At the DFT (PBEsol) level, tetragonal Al₂PAs (P4̄m2) shows a unit cell volume of 86.49 Å³, a number of formula units Z of 1 and a volume per atom of 21.62 Å³.
At the r2SCAN meta-GGA level, cubic SiNH (P2₁3) shows a unit cell volume of 111.0 Å³ and a number of formula units Z of 4.
According to r2SCAN meta-GGA, rhombohedral LiTl(BF₄)₂ (R3̄) has a unit cell volume (hexagonal axes) of 458.3 Å³ and a number of atoms in the cell of 36.
According to rigid-ion Morse (force field), cubic perovskite magnesium titanate has a cell volume V (5 atoms) of 55.34 Å³.
According to MACE-MPA-0+D3(BJ) (machine-learned potential), monoclinic lithium zirconate has a volume of the unit cell (24 atoms) of 242.0 Å³ and a volume per atom of 10.08 Å³.
At the optB86b-vdW level, In4S3 (R-3m) shows a unit cell volume (hexagonal axes, 21 atoms) of 502.0 Å³.
At the SevenNet-0 (machine-learned potential) level, FeCoPd4 (Cm) shows a cell volume V (Z = 2) of 169.9 Å³ and a volume per atom of 14.16 Å³.
At the vdW-DF-cx level, cubic cesium tin(IV) iodide (Cs₂SnI₆) (Fm3̄m) shows a conventional cell volume (Z = 4) of 1543 Å³.
At the DFT (PBEsol) level, orthorhombic zirconium tantalum germanide (ZrTaGe₂) (Pmm2) shows a cell volume V (Z = 1) of 70.68 Å³ and a volume per atom of 17.67 Å³.
According to r2SCAN meta-GGA, trigonal zirconium sulfate (Zr(SO₄)₂) (P3̄m1) has a conventional cell volume (Z = 1) of 147.5 Å³.
At the r2SCAN meta-GGA level, monoclinic platinum germanide (Pt₅Ge) (C2/m) shows a conventional cell volume of 184.6 Å³ and a number of atoms in the cell of 12.
According to rev-vdW-DF2, hexagonal Ga₂SbF (P6̄m2) has a volume of the unit cell (Z = 2) of 199.4 Å³.
According to r2SCAN meta-GGA, orthorhombic barium lanthanum copper sulfide (BaLaCuS₃) (Pnma) has a cell volume (24 atoms) of 570.5 Å³ and a volume per atom of 23.77 Å³.
According to DFT-LDA, B2 ruthenium aluminide has a volume of the conventional unit cell of 25.79 Å³, a number of atoms in the cell of 2 and a volume per atom of 12.89 Å³.
According to r2SCAN meta-GGA, orthorhombic magnesium titanium oxide (MgTi₅O₁₁) (Pnma) has a volume of the unit cell (Z = 4) of 786.1 Å³.
According to SevenNet-0 (machine-learned potential), orthorhombic potassium titanium molybdenum oxide (K₂TiMoO₆) (Amm2) has a volume of the unit cell of 267.5 Å³ and a number of formula units Z of 2.